crystal, space group, theory, remark, result
Ag2SbGaTe4, C2, PET-OMat-S (machine-learned potential), -, volume of the conventional unit cell (16 atoms) 558.6 Å³; volume per atom 34.91 Å³
Ti9Ge2N8, "P63/mmc, hexagonal", DFT (r2SCAN), -, volume of the conventional unit cell (Z = 2) 403.6 Å³
KIF6, "R-3, rhombohedral", DFT (r2SCAN), doubtful: two programs disagree under PBEsol, volume of the conventional unit cell (hexagonal axes) 374.7 Å³; number of atoms in the cell 24; volume per atom 15.61 Å³
Si2GeSn, "Cm, monoclinic", DFT (PBE), -, volume of the conventional unit cell 605.9 Å³; number of formula units Z 6
Li3SbSe2Te2, "Cmm2, orthorhombic", MACE-MPA-0 (machine-learned potential), -, volume of the conventional unit cell (Z = 2) 578.5 Å³; volume per atom 36.16 Å³
LiPO2F2, C2/m, rev-vdW-DF2, -, volume of the conventional unit cell (24 atoms) 355.7 Å³
Au3AgIn, P3m1, PET-OMat-S (machine-learned potential), -, volume of the conventional unit cell (5 atoms) 105.2 Å³; volume per atom 21.03 Å³
Ga5CuO8, "F-43m, cubic", MACE-MPA-0 (machine-learned potential), -, volume of the conventional unit cell (Z = 4) 602.0 Å³